First-principles data

r2SCAN+rVV10 with HSE06 band edges gives the trigonal ZrS$_2$(0001)/rhombohedral Bi$_2$Se$_3$(0001) interface a valence band offset of the film with respect to the substrate of -0.776 eV and a conduction band offset of the film with respect to the substrate of 0.674 eV.

HSE gives P-4m2 InGaSb2(100) [zincblende (110)] on I-42d AgAlTe2(110), fit 4 (remark: this method missed its lab check) a valence band offset of the film with respect to the substrate of 0.91 eV and a conduction band offset of the film with respect to the substrate of -0.94 eV.